Calculated properties

* CoPtCuAl3 in Pmm2: PBEsol+SOC (remark: another spin order may be lower) net magnetic moment 1.36 μB/formula unit
* NiAlAsSe in P3m1: r²SCAN+rVV10 net magnetic moment 0.00 μB/formula unit
* VTe4I in P-1: r²SCAN+D4 net magnetic moment 0.00 μB/formula unit
* TiFeNiAl in F-43m: r2SCAN net magnetic moment 0.00 μB/formula unit
* TiZnGe in P4/nmm: r2SCAN net magnetic moment 0.00 μB/formula unit
* NaCa3VO6 in R-3c: PBE+U net magnetic moment 0.00 μB/formula unit
* BiGa28Al3O48 in P1: r²SCANh net magnetic moment 0.00 μB/formula unit
* PbI2 in Pnnm: r²SCAN+rVV10 net magnetic moment 0.00 μB/formula unit
* Fe2RhPtB4 in Pm: PBEsol (remark: another spin order may be lower) net magnetic moment 0.98 μB/formula unit
* CaPt(CN)2 in P2_1/m: r2SCAN net magnetic moment 0.00 μB/formula unit
* BeMoO3 in P2_1/c: r2SCAN net magnetic moment 0.00 μB/formula unit
* CaSiN2 in Pca2_1: r²SCAN+rVV10 net magnetic moment 0.00 μB/formula unit
* LiHgPb2 in R-3m: r2SCAN net magnetic moment 0.00 μB/formula unit
* Mn4Si in Immm: r2SCAN net magnetic moment 0.00 μB/formula unit
* Mo3C2 in Pmn21: r2SCAN net magnetic moment 0.00 μB/formula unit
* TiSn2O4 in C2/m: r2SCAN net magnetic moment 0.00 μB/formula unit
* LuScPt2In in P4/mbm: r2SCAN net magnetic moment 0.00 μB/formula unit
* V2CoB2 in Cmmm: PBE net magnetic moment 1.83 μB/formula unit
* MgRuAs in P4/nmm: r2SCAN net magnetic moment 0.00 μB/formula unit
* Na3CoF6 in P2_1/c: r²SCAN+U net magnetic moment 0.00 μB/formula unit
* Fe3RuIr4 in Pmma: r2SCAN net magnetic moment 0.00 μB/formula unit
* MnRu2Se5 in Pca21: r²SCAN+rVV10 net magnetic moment 0.00 μB/formula unit
* LiIrSn2 in Fm-3m: optB86b-vdW net magnetic moment 0.00 μB/formula unit
* Zr3Cu5 in I4/mmm: r2SCAN net magnetic moment 1.23 μB/formula unit